Simulation summary

| formula | space group | method | hole effective mass along b [m0] | hole effective mass m_h* at 19° from the (100) normal [m0] |
|---|---|---|---|---|
| Cs2Mg(SO4)2·6H2O | P2_1/c | r²SCAN | 22 | 31 |